First-principles data

r²SCAN run on Ti4PtZn3 (Pmma) finished: cell volume per atom = 15.4 Å³ per atom
r²SCAN run on alpha-SrCN2 (Pnma) finished: 1D u_rms(Sr) at 0 K = 0.044 Å, 1D u_rms(C) at 0 K = 0.060 Å, 1D u_rms(N) at 0 K = 0.067 Å
r²SCAN run on Sr2Bi2O7 (Imma), +1% biaxial strain in the (010) plane, other dimensions held finished: minimum optical phonon frequency ω_min at the Γ point (imaginary modes negative) = 52.11 cm^-1
GGA-PBEsol run on Fe6Co2N, (101)-oriented film, slab thickness of about 8 Å, indexed in the ordered cell, Co atoms nearest the surface replaced with Mn finished: ⟨d_NN⟩ = 2.001 Å, distance between the outermost atomic planes = 6.789 Å, distance from a substituted site to the nearest host atom in the film = 2.508 Å
r²SCAN+rVV10 with HSE06 band edges run on Ir (111)/CaF2 (110) finished: n-SBH = 5.25 eV
r²SCAN+U+rVV10 run on V2B2N2(BF4)F3 (P312) finished: cell volume per atom = 12.8 Å³ per atom
r²SCAN run on CaMgGe2 (Pnma) finished: cell volume per atom = 23.2 Å³ per atom
HSE06 + SOC run on interface of In0.125Ga0.875As with In0.1875Al0.1875Ga0.625As0.75Sb0.25 (substrate: GaAs(001)) finished: conduction band offset ΔE_c (positive if lower in In0.125Ga0.875As) = 0.218 eV, valence band offset ΔE_v (positive if lower in In0.1875Al0.1875Ga0.625As0.75Sb0.25) = -0.297 eV, calculated E_g(In0.125Ga0.875As) = 1.09 eV, calculated E_g(In0.1875Al0.1875Ga0.625As0.75Sb0.25) = 1.01 eV
SOGGA run on W3SiO8 (Immm) (remark: doubtful: the cell and its end members may not have kept one structure) finished: alloy formation enthalpy from the P42/mnm parent compounds SiO2 and WO2 = 77.54 meV atom⁻¹
r²SCAN run on LiMnIrH6 (F-43m) finished: formation energy per atom = -0.34 eV per atom
r²SCAN run on CaNbF6 (C2/m) finished: calcium electric field gradient (V_zz) = 0.22 ×10²¹ V/m², Ca quadrupolar asymmetry parameter η_Q = 0.07, size of the Ca NMR quadrupolar coupling C_Q = 0.216 MHz, frequency of the uppermost Ca NQR line = 0.046 MHz, niobium electric field gradient (V_zz) = -13.7 ×10²¹ V/m², Nb quadrupolar asymmetry parameter η_Q = 0.02
r²SCAN+rVV10 run on NpBr2Cl2 (Cmmm) finished: highest spin moment in any atom-centred sphere = 2.94 μ_B
r²SCAN run on Li3Ag4Zn2 (P-3m1) finished: Re ε_r at 633 nm wavelength = -20, imaginary part of the dielectric function at 633 nm = 4.5
r²SCAN with HSE06 band edges run on LaSiP3 (P21/c), C on P's site, site 4e at 0.16 0.06 0.46, in the growth that favours it most (remark: further charges may be stable) finished: defect formation enthalpy with the Fermi energy at midgap = 2.00 eV
r²SCAN run on Ag6SnBi (P-6m2), Sn-119 Moessbauer spectrometry finished: Sn isomer shift δ (vs. CaSnO3 or SnO2) = 2.21 mm/s, electric quadrupole splitting at the tin nucleus = 0.04 mm/s, tin electric field gradient (V_zz) = -0.46 ×10²¹ V/m², Sn quadrupolar asymmetry parameter η_Q = 0.00
PET-OMAD-S (machine-learned potential) run on ZrNiCuAl (P-3m1), Ga replacing Al (next to 6 Ni), site fraction 1/8 finished: ΔE_sub = 0.10 eV
r²SCAN run on Mg4Rh7As6 (Im-3m) finished: bulk modulus K = 149 GPa
LAK run on Sn3Si2GeN8 (Cm), at 10 GPa finished: hole effective mass (harmonic mean over directions) = 0.749 m0
GGA-PBEsol run on Ni5Pt3 (P4/mmm) finished: current-weighted MFP at 300 K = 29 nm, transport spin polarization P (majority minus minority) = 73 %
PBEsol+D3(BJ) run on LiAgB2S4 (I-4), [110]–[001] shear strain: +1.12% finished: average electron effective mass = 0.44 m0
r²SCAN+rVV10 with HSE06 band edges run on Fm-3m PbS(100) on Pm-3m CsPbF3(100) finished: valence band offset ΔE_v (positive if lower in CsPbF3) = 0.914 eV, conduction band offset ΔE_c (positive if lower in CsPbF3) = -1.40 eV
r²SCAN with HSE06 band edges run on Ta3Sn on 3C-SiC(110) (remark: this method failed its lab check) finished: n-SBH = 0.10 eV, p-SBH = 2.12 eV
r²SCAN run on Rb2Ca2Si3O9 (Pc) (remark: signs depend on the cell's orientation) finished: electro-optic tensor element r62 = 0.18 pm/V, electro-optic tensor element r31 = 0.17 pm/V, electro-optic tensor element r11 = 0.08 pm/V, electro-optic tensor element r13 = 0.06 pm/V
r²SCAN run on ZrGa2/4H-SiC (0001) interface finished: specific interfacial energy = 2.08 J m⁻²
r²SCAN run on MoZn5Al8 (I-4m2) finished: plasma energy = 3.97 eV, r.m.s. Fermi speed = 5.41 ×10⁵ m/s, λ × ρ_0 = 19.2 ×10⁻¹⁶ Ω m², plasma frequency along the direction where it is lowest = 3.46 eV, largest principal plasma frequency = 4.20 eV, electrical resistivity times electron mean free path (ρ·λ) for transport along the best axis = 17.2 ×10⁻¹⁶ Ω m²
HSE run on SrMgAu2Si2 (P-3m1) finished: minimum optical phonon frequency ω_min at the Γ point (imaginary modes negative) = 59.44 cm^-1
HSE run on alpha-NaVO3 (C2/c) finished: electronic dielectric constant = 3.03, refr. index = 1.74, birefringence = 0.167, below-bandgap Fresnel reflectance = 0.073, electronic polarizability volume = 6.67 Å³ per formula unit [lab value: NaVO3 (β, metamunirite, Pnma): refractive index 1.78 (at 589 nm, least principal value)]
HSE run on HfTiSe4(110) surface (Imma), 5.2 Å slab finished: E_vac − E_VBM = 6.10 eV
r²SCAN run on SrIrSi2 (Cmcm) finished: Sr 4d PDOS at E_F (states/eV/Sr atom) = 0.34, Ir 5d PDOS at E_F (states/eV/Ir atom) = 0.42, Si 3p PDOS at E_F (states/eV/Si atom) = 0.32
r²SCAN run on Zr3Rh2Cu (P4/mmm) finished: cell volume per atom = 17.5 Å³ per atom
HSE run on KCeVCl6 (P-31c) finished: calculated E_gap = 3.83 eV
r²SCAN run on Ba2ZnIrO6 (Fm-3m), at a temperature of 600 K finished: third-order anharmonic force in classically sampled thermal configurations as a percent of the harmonic force = 26, percentage share of four-phonon interactions in the scattering of heat-conducting phonons = 19, tunnelling contribution as a percentage of thermal conductivity = 18